Q: What does r²SCAN+rVV10 with HSE06 band edges give for trigonal yttrium copper telluride (YCuTe$_{2}$) in P3m1, trigonal?
A: The p type limit above valence band is -0.18 eV and the n type limit below conduction band is 0.93 eV.

Q: What does r²SCAN with HSE06 band edges give for trigonal strontium calcium oxide (SrCa$_{2}$O$_{3}$) in P$\bar{3}$m1, trigonal (remark: only lower bounds)?
A: The p type limit above valence band is 0.06 eV and the n type limit below conduction band is 0.04 eV.

Task: estimate the r²SCAN with HSE06 band edges result for orthorhombic zinc platinum oxide (ZnPt$_{3}$O$_{6}$) in Cmmm, orthorhombic.
Answer: p type limit above valence band -0.96 eV and n type limit below conduction band 0.61 eV

Task: estimate the r²SCAN with HSE06 band edges result for monoclinic Bi$_{6}$HfO$_{8}$(PO$_{4}$)$_{2}$ in C2, monoclinic.
Answer: p type limit above valence band 1.31 eV and n type limit below conduction band 0.90 eV

Task: estimate the r²SCAN with HSE06 band edges result for Mg5Se4S in Immm.
Answer: p type limit above valence band -0.09 eV and n type limit below conduction band -0.18 eV

Q: What does r²SCAN+rVV10 with HSE06 band edges give for trigonal Ba-Mg-Bi compound BaMg$_{2}$Bi$_{2}$ in P$\bar{3}$m1, trigonal?
A: The p type limit above valence band is -0.15 eV and the n type limit below conduction band is -0.37 eV.

Q: What does r²SCAN with HSE06 band edges give for hexagonal-diamond Ge in P63/mmc?
A: The p type limit above valence band is -1.72 eV and the n type limit below conduction band is -0.68 eV.

Q: What does r²SCAN with HSE06 band edges give for cubic hafnium(IV) sulfide in Fd$\bar{3}$m, cubic?
A: The p type limit above valence band is 0.53 eV and the n type limit below conduction band is -1.21 eV.

Q: What does r²SCAN with HSE06 band edges give for orthorhombic strontium zinc sulfide (Sr$_{2}$ZnS$_{3}$) in Pnma, orthorhombic?
A: The p type limit above valence band is -0.01 eV and the n type limit below conduction band is 0.58 eV.

Q: What does r²SCAN with HSE06 band edges give for cubic ordered GaAs$_{0.875}$P$_{0.125}$ in F$\bar{4}$3m, cubic?
A: The p type limit above valence band is -0.78 eV and the n type limit below conduction band is -0.21 eV.

Task: estimate the r²SCAN with HSE06 band edges result for monoclinic barium palladium sulfide (BaPd$_{2}$S$_{4}$) in P2$_{1}$/m, monoclinic.
Answer: p type limit above valence band -0.06 eV and n type limit below conduction band -0.10 eV

Task: estimate the r²SCAN with HSE06 band edges result for tetragonal strontium titanium oxide in I4/mcm, tetragonal (remark: By its imaginary polar vibration the perfect crystal would distort at 0 K, and these numbers are for the undistorted form).
Answer: p type limit above valence band 1.07 eV and n type limit below conduction band -1.17 eV